First-principles data

* RuTeSe (P213): DFT-r2SCAN ε∞ 16.77, minimum optical phonon frequency at q = 0 116 cm-1, highest zone-centre phonon wavenumber with the longitudinal-optical (LO) correction 278 cm-1, mean polar phonon frequency 214 cm-1
* TlCl (Pm-3m): DFT-r2SCAN ε∞ 4.93, minimum optical phonon frequency at q = 0 46 cm-1, highest zone-centre phonon wavenumber with the longitudinal-optical (LO) correction 161 cm-1, mean polar phonon frequency 46 cm-1; vs lab value: electronic permittivity 5.05 (from squared refractive index)
* monoclinic Rb1 Sc5 Te8 (C2/m, #12): DFT-r2SCAN ε∞ 9.51
* rhombohedral Ge1 N2 Te2 Th2 (R-3m, #166): DFT-r2SCAN ε∞ 12.67
* tetragonal Ba1 Mg1 O4 (I41/amd, #141): DFT-r2SCAN ε∞ 3.33, minimum optical phonon frequency at q = 0 -319 cm-1, highest zone-centre phonon wavenumber with the longitudinal-optical (LO) correction 1029 cm-1
* monoclinic Ba1 H4 O6 (C2/c, #15): DFT-r2SCAN ε∞ 2.99, minimum optical phonon frequency at q = 0 -473 cm-1, highest zone-centre phonon wavenumber with the longitudinal-optical (LO) correction 2987 cm-1
* monoclinic tantalum oxide dichloride (C2/m, #12): DFT-r2SCAN ε∞ 4.47, minimum optical phonon frequency at q = 0 63 cm-1, highest zone-centre phonon wavenumber with the longitudinal-optical (LO) correction 858 cm-1, mean polar phonon frequency 108 cm-1
* Na5LuMo4O16 (I41/a): DFT-r2SCAN ε∞ 3.17, minimum optical phonon frequency at q = 0 68 cm-1, highest zone-centre phonon wavenumber with the longitudinal-optical (LO) correction 950 cm-1
* hexagonal Ac3 Cu1 Ge1 O7 (P63, #173): DFT-r2SCAN ε∞ 4.25, minimum optical phonon frequency at q = 0 65 cm-1, highest zone-centre phonon wavenumber with the longitudinal-optical (LO) correction 763 cm-1, mean polar phonon frequency 141 cm-1
* rhombohedral potassium cyanide (R3m, #160): DFT-HSE06 ε∞ 2.18, minimum optical phonon frequency at q = 0 83 cm-1, highest zone-centre phonon wavenumber with the longitudinal-optical (LO) correction 2179 cm-1
* orthorhombic Cu1 K2 Sb1 (Cmcm, #63): DFT-r2SCAN ε∞ 6.25
* cubic Be3 Se4 Zn1 (P-43m, #215): DFT-r2SCAN ε∞ 5.77, minimum optical phonon frequency at q = 0 107 cm-1, highest zone-centre phonon wavenumber with the longitudinal-optical (LO) correction 564 cm-1, inverse effective dielectric constant (1/ε∞ − 1/ε_0) 0.0498
* monoclinic K1 Na2 O4 P1 (P21/m, #11): DFT-r2SCAN ε∞ 2.31
* BiNbO4 (C2/c): DFT-HSE06 ε∞ 5.69, minimum optical phonon frequency at q = 0 62 cm-1, highest zone-centre phonon wavenumber with the longitudinal-optical (LO) correction 806 cm-1
* half-Heusler ZrRhSb: DFT-r2SCAN ε∞ 15.04
* orthorhombic In2 O9 Te3 (Pnma, #62): DFT-r2SCAN ε∞ 4.46, minimum optical phonon frequency at q = 0 28 cm-1, highest zone-centre phonon wavenumber with the longitudinal-optical (LO) correction 735 cm-1, mean polar phonon frequency 91 cm-1